DFT results

| Crystal | Symmetry | Method | Remark | Magnetic moment per formula unit [μB] |
|---|---|---|---|---|
| LaRuSi (lanthanum ruthenium silicide) | P4/nmm, #129 | DFT-PBE | - | 0.00 |
| TlI | Fm-3m | HSEsol | - | 0.00 |
| V<sub>6</sub>AuSi (vanadium gold silicide) | Pm-3, #200 | PW91 | - | 0.00 |
| Fe-Co-Pd-Ni compound Fe<sub>3</sub>Co<sub>2</sub>PdNi<sub>6</sub> | Pmm2, #25 | WC | another spin order may be lower | 15.53 |
| MnGe<sub>2</sub>SeTe<sub>2</sub> | I4/mmm, #139 | hybrid DFT (HSE06) | not the ground state | 5.00 |
| Y<sub>6</sub>WO<sub>12</sub> (yttrium tungsten oxide) | R-3, #148 | r²SCAN+rVV10 | - | 0.00 |
| Ta<sub>2</sub>NbS<sub>6</sub> (tantalum niobium sulfide) | P-31m, #162 | r²SCAN+rVV10 | - | 0.00 |
| VCo<sub>3</sub>Se<sub>6</sub> (vanadium cobalt selenide) | R-3, #148 | DFT (r2SCAN) | another spin order may be lower | 2.03 |
| Y-Zn compound Y<sub>3</sub>Zn | Pm-3m, #221 | DFT (r2SCAN) | - | 0.95 |
| SrMnRuAs<sub>2</sub> (strontium manganese ruthenium arsenide) | I-4m2, #119 | DFT (r2SCAN) | - | 0.00 |
| CuFeP | P-62m | DFT-PBE | another spin order may be lower | 1.89 |
| MgTlSb (magnesium thallium antimonide) | P-62m, #189 | DFT (r2SCAN) | - | 0.00 |
| CaMn<sub>2</sub>F<sub>6</sub> (calcium manganese fluoride) | P4<sub>2</sub>/mnm, #136 | r²SCAN+U | - | 0.00 |
| Sc<sub>3</sub>Hf<sub>4</sub>N<sub>8</sub> (scandium hafnium nitride) | C2/m, #12 | DFT (r2SCAN) | - | 0.00 |
| Ba2Sr3Ge4 | P21/c | DFT (r2SCAN) | - | 1.64 |
| AgCuFe<sub>2</sub>Se<sub>4</sub> (silver copper iron selenide) | I-4, #82 | hybrid DFT (HSE06) | - | 0.00 |